Calculated properties

- Cu2 Mg1 O8 P2 (space group #5): r²SCAN formation energy relative to the convex hull 75 meV per atom, cohesive energy (E$_{coh}$) 4.99 eV/atom, ρ$_{calc}$ 3.99 g/cm3
- ErI3 (space group C2/m): r2SCAN+rVV10 (remark: 4f levels left out) formation energy relative to the convex hull 0.0 meV per atom, ρ$_{calc}$ 5.47 g/cm3, heat of formation with spin-orbit effects included -1.578 eV/atom; vs lab value: ErI3 (hexagonal, R-3): density = 5.5 g/cm³ (approximate); ErI3 (β): formation enthalpy = -140 kcal/mol (298 K)